Computed values

| Compound | Space group | Theory | Remark | Result |
|---|---|---|---|---|
| rhombohedral Au3Ag3Ge4Si6P12 | R3m | r2SCAN | - | total magnetic moment 0.00 μB per formula unit |
| orthorhombic FeMn2AuO4 | Pmmm | LDA | another spin order may be lower | magnetic moment per formula unit 10.58 μB |
| cubic BAs | - | r2SCAN | - | net magnetic moment per formula unit 0.00 μB |
| monoclinic Ta2NiO6 | C2/m | PBEsol+U | another spin order may be lower | magnetic moment 2.00 μB per formula unit |
| tetragonal Sn2Fe4PbSr4Ba4O16Cl6 | P-4m2 | r2SCAN+U | - | magnetic moment per formula unit 0.00 μB |
| hexagonal W2K3Br9 | P6_3/m | HSEsol | - | total magnetic moment per formula unit 0.00 μB |
| tetragonal V2Ti4Sr4BaKN12 | P4mm | r2SCAN | - | magnetic moment 0.00 μB/formula unit |
| trigonal Hg5Te4Se | P3m1 | r2SCAN+rVV10 | - | total magnetic moment per formula unit 0.00 μB |
| monoclinic Cu2PbSr3O6 | C2 | r2SCAN | - | magnetic moment per formula unit 0.00 μB |
| rhombohedral VAlO3 | R-3 | HSE06 | - | net magnetic moment 0.00 μB/formula unit |
| Ca3CTe | P-1 | r2SCAN | - | magnetic moment 0.00 μB per formula unit |
| Li5Cr2Ni5O12 | C2 | PBE+U | another spin order may be lower | magnetic moment per formula unit 13.01 μB |
| full-Heusler Pd2MgSb | - | r2SCAN+rVV10 | - | magnetic moment 0.00 μB/formula unit |
| orthorhombic BiZr4Y | Cmcm | r2SCAN | - | magnetic moment 0.00 μB per formula unit |
| VZr2S6 | P-31m | HSE12s | doubtful: the run may have ended in a false, metastable or unconverged electronic or spin state; another spin order may be lower | net magnetic moment 1.18 μB per formula unit |
| MnSnF8 | Cmmm | r2SCAN+rVV10 | - | net moment per formula unit 0.00 μB |